With r2SCAN+U, we obtain for Y2CrSbO7 (space group Imma) a calculated minimum direct band gap of 2.66 eV and a calculated fundamental gap including spin–orbit effects of 2.24 eV.